1. Cs2U3MoO12 (space group R-3m): r²SCAN+U E above hull 67 meV/atom, density 6.37 g/cc
2. C20H16ClNO (space group P-1): r²SCAN+rVV10 E above hull 218 meV/atom, cohesive energy 5.20 eV atom⁻¹, density 1.47 g/cc
3. Ba2SiSe2S2 (space group P21/m): r²SCAN+rVV10 E above hull 37 meV/atom, cohesive energy 4.77 eV atom⁻¹, density 4.44 g/cc
4. Ba3CaSb2O9 (space group C2/c): r²SCAN E above hull 0.0 meV/atom, cohesive energy 5.18 eV atom⁻¹, density 5.98 g/cc, E_form (SOC) -2.583 eV atom⁻¹
5. Na2BiCuF8 (space group P-1): r²SCAN E above hull 86 meV/atom, cohesive energy 3.66 eV atom⁻¹, density 4.61 g/cc, E_form (SOC) -2.330 eV atom⁻¹
6. ZnNiMnO4 (space group P4122): r²SCAN+U E above hull 0.0 meV/atom, density 5.69 g/cc
7. V2O3 (space group P-1): r²SCAN+U E above hull 33 meV/atom, density 5.09 g/cc [experimental value: V2O3 (R-3c): density 4.87 g/cm³ (293 K)]
8. Nd3Au3Bi4 (space group I-43d): r²SCAN+rVV10 (remark: 4f levels left out) E above hull 0.0 meV/atom, density 11.6 g/cc, E_form (SOC) -0.829 eV atom⁻¹
9. AcPuO5H (space group C2/c): r²SCAN E above hull 69 meV/atom, cohesive energy 5.62 eV atom⁻¹, density 8.02 g/cc, E_form (SOC) -2.763 eV atom⁻¹
10. LiPdF3 (space group Immm): r²SCAN E above hull 66 meV/atom, cohesive energy 3.71 eV atom⁻¹, density 4.59 g/cc
11. Cu(C3H4O3N)2·2H2O (space group P-1): r²SCAN+rVV10 E above hull 250 meV/atom, cohesive energy 4.42 eV atom⁻¹, density 2.03 g/cc
12. (H3O)Cl·2H2O (space group Cc): r²SCAN+rVV10 E above hull 0.0 meV/atom, cohesive energy 3.42 eV atom⁻¹, density 1.48 g/cc
13. Cs2InPuBr6 (space group P21/c): r²SCAN+U E above hull 9 meV/atom, density 4.40 g/cc
14. Hf2TeS6 (space group C2/m): r²SCAN+rVV10 E above hull 71 meV/atom, cohesive energy 4.98 eV atom⁻¹, density 5.28 g/cc, E_form (SOC) -1.161 eV atom⁻¹
15. Hf3O3N2 (space group Cmc21): r²SCAN E above hull 89 meV/atom, cohesive energy 7.55 eV atom⁻¹, density 9.07 g/cc, E_form (SOC) -2.895 eV atom⁻¹
16. Bi2CuInSe5 (space group Cmc21): r²SCAN+rVV10 E above hull 69 meV/atom, cohesive energy 3.23 eV atom⁻¹, density 7.23 g/cc, E_form (SOC) -0.366 eV atom⁻¹